Calculated properties

B2PSb (P-4m2); r²SCAN; unit cell volume 58.61 Å³; number of formula units Z 1
Ag3Mg2BiO6 (C2/m); r²SCAN; unit-cell volume 324.9 Å³; number of atoms in the cell 24; volume per atom 13.54 Å³
AgBiF4 (I41/amd); HSE06; unit cell volume (24 atoms) 371.7 Å³
MgSiPSb (I212121); GGA-PBEsol; volume of the conventional unit cell 396.1 Å³; number of atoms in the cell 16
Ag2SrTe4Zr (Cmm2); r²SCAN; unit cell volume (Z = 2) 512.8 Å³; volume per atom 32.05 Å³
galena (PbS); GGA-PBE; unit cell volume (8 atoms) 216.8 Å³; volume per atom 27.10 Å³
HfPt2Se6 (C2/m); optPBE-vdW; cell volume (18 atoms) 435.4 Å³
CeIn4NaPd2 (Amm2); r²SCAN; unit-cell volume 363.0 Å³; number of formula units Z 2; volume per atom 22.69 Å³